DFT results

According to GGA-PBE, Tm2NiGe6 (space group Amm2) has a volume of the conventional unit cell (Z = 2) of 342.2 Å³.
According to PET-MAD-S 1.6 (machine-learned potential), RuPtAl2 intermetallic (space group Cmcm) has a volume of the conventional unit cell (Z = 4) of 218.8 Å³.
At the r²SCAN level, SrSiH (space group R-3m) shows a volume of the conventional unit cell (hexagonal axes, 18 atoms) of 358.0 Å³.
According to r²SCAN+rVV10, RbNaSb2O6 (space group P-31m) has a volume of the conventional unit cell of 163.4 Å³ and a number of atoms in the cell of 10.
At the r²SCAN level, La2Mg3Os (space group P4/mmm) shows a volume of the conventional unit cell of 155.9 Å³, a number of formula units Z of 1 and a volume per atom of 25.99 Å³.
According to r²SCAN, KY2Th6Al14Te2 (space group R-3m) has a volume of the conventional unit cell (hexagonal axes) of 1894 Å³ and a number of atoms in the cell of 75.
According to HSE, TiNbMo4 (space group F-43m) has a volume of the conventional unit cell of 401.0 Å³ and a number of atoms in the cell of 24.
According to PET-MAD-S 1.6 (machine-learned potential), In4TeS (space group Amm2) has a volume of the conventional unit cell of 335.2 Å³, a number of formula units Z of 2 and a volume per atom of 27.94 Å³.
At the GGA-PBEsol level, IrNi3Ge2Si2 (space group Pm) shows a volume of the conventional unit cell of 105.0 Å³ and a number of atoms in the cell of 8.
At the r²SCAN+U level, Ce3AcTe2F8 (space group P-6m2) shows a volume of the conventional unit cell (14 atoms) of 255.8 Å³.
At the PET-OMAD-S (machine-learned potential) level, GaAl6BAs8 (space group P-42m) shows a volume of the conventional unit cell of 345.3 Å³ and a number of atoms in the cell of 16.
At the PET-OMAD-S (machine-learned potential) level, CaZn3S4 (calcium zinc sulfide) (space group P3m1) shows a volume of the conventional unit cell (Z = 1) of 172.0 Å³ and a volume per atom of 21.50 Å³.
According to PBE+D3(BJ), Mg2CaCl6 (space group C2/m) has a volume of the conventional unit cell of 429.0 Å³ and a number of formula units Z of 2.
According to HSE, Pb2NiSi2O7Br (space group P4bm) has a volume of the conventional unit cell of 379.6 Å³, a number of atoms in the cell of 26 and a volume per atom of 14.60 Å³.
At the PET-OMAD-S (machine-learned potential) level, Y6ScGaN8 (space group C2/m) shows a volume of the conventional unit cell of 426.0 Å³ and a number of formula units Z of 2.
According to PET-OMat-S (machine-learned potential), TaMn4Ru intermetallic (space group F-43m) has a volume of the conventional unit cell of 297.6 Å³ and a number of atoms in the cell of 24.
At the r²SCAN level, YPtAs (yttrium platinum arsenide) (space group F-43m) shows a volume of the conventional unit cell (Z = 4) of 260.5 Å³ and a volume per atom of 21.71 Å³.
At the r²SCAN level, AlB2-type GdB2 shows a volume of the conventional unit cell (Z = 1) of 37.32 Å³ and a volume per atom of 12.44 Å³.
At the r²SCAN level, NaSbTe2 (space group C2/m) shows a volume of the conventional unit cell (Z = 2) of 254.3 Å³.
According to r²SCAN, Sc3HfC2Se2 (space group P3m1) has a volume of the conventional unit cell (8 atoms) of 129.8 Å³.
According to GGA-PBEsol, WSi (tungsten silicide) (space group Pm-3m) has a volume of the conventional unit cell of 27.84 Å³ and a number of formula units Z of 1.
At the HSE level, Ti4ZnCd intermetallic (space group Pmmn) shows a volume of the conventional unit cell (12 atoms) of 207.3 Å³ and a volume per atom of 17.28 Å³.
At the SCAN level, LuGaO3 (lutetium gallium oxide) (space group Cm) shows a volume of the conventional unit cell of 327.5 Å³, a number of atoms in the cell of 20 and a volume per atom of 16.38 Å³.
According to GFN1-xTB (tight binding), InGaN2 (space group Cm) has a volume of the conventional unit cell of 358.2 Å³ and a number of atoms in the cell of 24.